Calculated properties

At the r2SCAN+U and HSE06 level, UB4O8 in #15 shows a position of the strongest infrared absorption band of 910 cm-1, an IR intensity of the most intense mode of 2987 km/mol, a sum of infrared (IR) band intensities of 14705 km/mol and a highest infrared-active longitudinal optical mode frequency of 1279 cm-1.
At the DFT-r2SCAN level, MgPdTeO6 in #163 shows a position of the strongest infrared absorption band of 533 cm-1, an IR intensity of the most intense mode of 3051 km/mol, a sum of infrared (IR) band intensities of 5466 km/mol and a highest infrared-active longitudinal optical mode frequency of 714 cm-1.
At the r2SCAN and HSE06 level, BaFeN2 in Cmce shows a position of the strongest infrared absorption band of 755 cm-1, an IR intensity of the most intense mode of 1205 km/mol, a sum of infrared (IR) band intensities of 3359 km/mol and a highest infrared-active longitudinal optical mode frequency of 816 cm-1.
According to DFT-r2SCAN, beta-NaHSO4 has a position of the strongest infrared absorption band of 3186 cm-1, an IR intensity of the most intense mode of 1114 km/mol, a sum of infrared (IR) band intensities of 4339 km/mol and a highest infrared-active longitudinal optical mode frequency of 3235 cm-1.
At the r2SCAN+U and HSE06 level, Ag2Mn3V3O12 in #15 shows a position of the strongest infrared absorption band of 746 cm-1, an IR intensity of the most intense mode of 3726 km/mol, a sum of infrared (IR) band intensities of 17858 km/mol and a highest infrared-active longitudinal optical mode frequency of 889 cm-1.
According to r2SCAN+rVV10 and r2SCAN, InSbSe in Pm has a position of the strongest infrared absorption band of 171 cm-1, an IR intensity of the most intense mode of 119 km/mol, a sum of infrared (IR) band intensities of 330 km/mol and a highest infrared-active longitudinal optical mode frequency of 221 cm-1.
According to r2SCAN+rVV10 and r2SCAN, K2NiAs2 in #63 has a position of the strongest infrared absorption band of 100 cm-1, an IR intensity of the most intense mode of 71.5 km/mol, a sum of infrared (IR) band intensities of 472 km/mol and a highest infrared-active longitudinal optical mode frequency of 337 cm-1.
According to r2SCAN+rVV10 and r2SCAN, BaYCuTe3 in #63 has a position of the strongest infrared absorption band of 132 cm-1, an IR intensity of the most intense mode of 406 km/mol, a sum of infrared (IR) band intensities of 1136 km/mol and a highest infrared-active longitudinal optical mode frequency of 200 cm-1.
According to r2SCAN and HSE06, Co(IO3)2 in #4 has a position of the strongest infrared absorption band of 706 cm-1, an IR intensity of the most intense mode of 1384 km/mol, a sum of infrared (IR) band intensities of 5249 km/mol and a highest infrared-active longitudinal optical mode frequency of 806 cm-1.
At the r2SCAN+U and HSE06 level, double perovskite Sr2ErMoO6 shows a position of the strongest infrared absorption band of 539 cm-1, an IR intensity of the most intense mode of 1599 km/mol, a sum of infrared (IR) band intensities of 11987 km/mol and a highest infrared-active longitudinal optical mode frequency of 736 cm-1.
According to DFT-r2SCAN, Ca4SbPO in I4mm has a position of the strongest infrared absorption band of 394 cm-1, an IR intensity of the most intense mode of 1253 km/mol, a sum of infrared (IR) band intensities of 4479 km/mol and a highest infrared-active longitudinal optical mode frequency of 436 cm-1.
According to DFT-r2SCAN, pucherite (BiVO4) has a position of the strongest infrared absorption band of 638 cm-1, an IR intensity of the most intense mode of 1571 km/mol, a sum of infrared (IR) band intensities of 7420 km/mol and a highest infrared-active longitudinal optical mode frequency of 901 cm-1.
According to DFT-r2SCAN, BaGaAlO4 in C2 has a position of the strongest infrared absorption band of 736 cm-1, an IR intensity of the most intense mode of 478 km/mol, a sum of infrared (IR) band intensities of 4129 km/mol and a highest infrared-active longitudinal optical mode frequency of 893 cm-1.
At the DFT-r2SCAN level, perovskite BaHfS3 shows a position of the strongest infrared absorption band of 147 cm-1, an IR intensity of the most intense mode of 1084 km/mol, a sum of infrared (IR) band intensities of 2578 km/mol and a highest infrared-active longitudinal optical mode frequency of 360 cm-1.
At the r2SCAN+U and HSE06 level, MnHfSnO6 in #102 shows a position of the strongest infrared absorption band of 443 cm-1, an IR intensity of the most intense mode of 2800 km/mol, a sum of infrared (IR) band intensities of 10480 km/mol and a highest infrared-active longitudinal optical mode frequency of 762 cm-1.
According to DFT-r2SCAN, Be2Sn2As3P in #5 has a position of the strongest infrared absorption band of 542 cm-1, an IR intensity of the most intense mode of 524 km/mol, a sum of infrared (IR) band intensities of 2027 km/mol and a highest infrared-active longitudinal optical mode frequency of 556 cm-1.